Calculated properties

DFT-r2SCAN run on rhombohedral Mg11As4Se5 (R-3m, No. 166) finished: volume of the unit cell (hexagonal axes, Z = 3) = 1261 Å³
r2SCAN+rVV10 run on orthorhombic Mg3SnP2Se2 (Pmn21, No. 31) finished: volume of the unit cell = 411.5 Å³, number of atoms in the cell = 16, volume per atom = 25.72 Å³